First-principles data

Formula & Space group & Method & Result \\
\hline
La3BiS2 & No. 164 & r2SCAN+rVV10 & quadrupole coupling size (S) 1.06 MHz; highest NQR line (S) 0.531 MHz \\
Ni10Ga6B & No. 162 & r²SCAN & quadrupole coupling size (B) 0.532 MHz; highest NQR line (B) 0.266 MHz \\
Hf4NbN5 & I4/m & r²SCAN & quadrupole coupling size (Nb) 2.10 MHz; highest NQR line (Nb) 0.350 MHz \\
KNiGa2(PO4)3·2H2O & No. 15 & r2SCAN+U & quadrupole coupling size (Ni) 4.96 MHz; highest NQR line (Ni) 2.58 MHz; field gradient Vzz (Ga) -1.99 ×10²¹ V/m²; field gradient's asymmetry (Ga) 0.57; quadrupole coupling size (Ga) 8.23 MHz; highest NQR line (Ga) 4.33 MHz \\
Hf3RuN & No. 63 & r²SCAN & quadrupole coupling size (N) 0.370 MHz; highest NQR line (N) 0.337 MHz \\
Sr2Ru2P2N & No. 12 & r²SCAN & quadrupole coupling size (Ru) 19.4 MHz; highest NQR line (Ru) 5.28 MHz; field gradient Vzz (P) -2.82 ×10²¹ V/m²; field gradient's asymmetry (P) 0.55; field gradient Vzz (N) 1.34 ×10²¹ V/m²; field gradient's asymmetry (N) 0.77 \\
Rb2MgHg2Se4 & No. 12 & r2SCAN+rVV10 & quadrupole coupling size (Mg) 14.5 MHz; highest NQR line (Mg) 4.34 MHz \\
Ca2MgRh3 & No. 194 & r²SCAN & quadrupole coupling size (Mg) 11.3 MHz; highest NQR line (Mg) 3.39 MHz; field gradient Vzz (Rh) -4.88 ×10²¹ V/m²; field gradient's asymmetry (Rh) 0.08 \\
Zr2NbRu5Si2 & P4/mbm & r²SCAN & quadrupole coupling size (Nb) 2.48 MHz; highest NQR line (Nb) 0.414 MHz; field gradient Vzz (Si) -0.88 ×10²¹ V/m²; field gradient's asymmetry (Si) 0.23 \\
Pd2TaAl & No. 123 & r²SCAN & quadrupole coupling size (Al) 0.182 MHz; highest NQR line (Al) 0.054 MHz \\
BaIr2B2 & Fddd & r²SCAN & quadrupole coupling size (B) 1.12 MHz; highest NQR line (B) 0.625 MHz \\
SrPt2InSn & No. 11 & r²SCAN & quadrupole coupling size (In) 125 MHz; highest NQR line (In) 20.4 MHz; field gradient Vzz (Sn) -7.82 ×10²¹ V/m²; field gradient's asymmetry (Sn) 0.67 \\
KNH2 & No. 11 & r2SCAN+rVV10 & quadrupole coupling size (N) 3.82 MHz; highest NQR line (N) 3.59 MHz; field gradient Vzz (H) 3.78 ×10²¹ V/m²; field gradient's asymmetry (H) 0.13; quadrupole coupling size (H) 0.261 MHz; highest NQR line (H) 0.204 MHz \\
TiPt9Ga2 & No. 123 & r²SCAN & quadrupole coupling size (Ga) 1.87 MHz; highest NQR line (Ga) 0.936 MHz \\
RbHg2TiBr8 & No. 2 & r2SCAN+U+rVV10 & quadrupole coupling size (Ti) 28.6 MHz; highest NQR line (Ti) 5.99 MHz \\
MgBe2As2 & No. 164 & r²SCAN & quadrupole coupling size (Be) 0.082 MHz; highest NQR line (Be) 0.041 MHz; field gradient Vzz (As) 1.72 ×10²¹ V/m²; field gradient's asymmetry (As) 0.00; quadrupole coupling size (As) 12.9 MHz; highest NQR line (As) 6.45 MHz \\